Ba2 Hf1 S2 Se2 (I4/mmm, #139), +1.2% (001) biaxial strain; DFT-HSE06; (001) out-of-plane strain -0.635 %
amorphous Fe60Ni12B28 (at.%); DFT-r2SCAN (remark: a learned potential made the glass; this method failed its lab check); vibrational thermal conductivity at room temperature 0.90 W/m-K